Computed values

Crystal; Space group; Functional; Remark; Result
Be2GeSiP4; I-4; r2SCAN; signs depend on the cell's orientation; "piezo coefficient d14 -1.8 pC/N; piezo coefficient d15 0.0 pC/N; piezo coefficient d31 -0.1 pC/N; piezo coefficient d36 -1.4 pC/N"
Ag2GeTe3; Cmc2_1; r²SCAN+rVV10 and r²SCAN; signs depend on the cell's orientation; "piezo coefficient d15 -0.7 pC/N; piezo coefficient d24 0.8 pC/N; piezo coefficient d31 3.6 pC/N; piezo coefficient d32 -4.3 pC/N; piezo coefficient d33 -1.8 pC/N"
Ag5AuF8; I-4; r2SCAN; signs depend on the cell's orientation; "piezo coefficient d14 -5.7 pC/N; piezo coefficient d15 -22.3 pC/N; piezo coefficient d31 -13.2 pC/N; piezo coefficient d36 -24.4 pC/N"
Zn2FeWO6; P1; r²SCAN+U and HSE06; signs depend on the cell's orientation; "piezo coefficient d31 -3.5 pC/N; piezo coefficient d32 -3.7 pC/N; piezo coefficient d33 8.5 pC/N; piezo coefficient d34 -3.6 pC/N; piezo coefficient d35 -0.4 pC/N; piezo coefficient d36 -1.3 pC/N"